Computed values

intermetallic RhCo2Ni (space group Pmm2) by GGA-PBE (remark: another spin order may be lower) -> magnetic moment 4.90 μB per formula unit
CeYb4O5 (space group I4/m) by r2SCAN+U (remark: the magnetic order is undecided) -> magnetic moment 0.00 μB per formula unit
scandium palladium arsenide ScPdAs (space group Pnma) by r2SCAN+rVV10 -> magnetic moment 0.00 μB per formula unit
Nd2SbO2 (space group I4/mmm) by GGA-PBE (remark: other calculations of this phase find no net moment) -> magnetic moment 6.11 μB per formula unit